Simulation summary

magnesium iodate (Mg(IO3)2) in P2_1, no. 4, at 600 kelvin by r2SCAN => cubic anharmonic force as a percentage of the harmonic force at classical thermal displacements 23, four-phonon scattering as a percentage of all scattering of heat-carrying phonons 15, percentage contribution of tunneling to thermal conductivity 31
Sr2Rh4Sn3Sb in P-4m2, (001) surface, ending in Rh over SnSb and, on the other side, ending in Sr over Sn by r2SCAN => average surface energy of the two slab faces 1.11 J/m2, average tensile surface stress (τ11 + τ22)/2 0.4 N/m